Computed values

[r2SCAN] YHf3O3N3 (space group R-3): unit cell volume (hexagonal axes) = 1592 Å³, number of formula units Z = 12
[PBEsol] Fe7Pt8Mn (space group Cmmm): unit cell volume = 431.4 Å³, number of formula units Z = 2
[PBEsol] antifluorite Na₂Se (space group #225): unit cell volume (Z = 4) = 310.7 Å³, volume per atom = 25.89 Å³
[r2SCAN] Cs2K2B10O17 (space group C2/c): unit cell volume (124 atoms) = 1663 Å³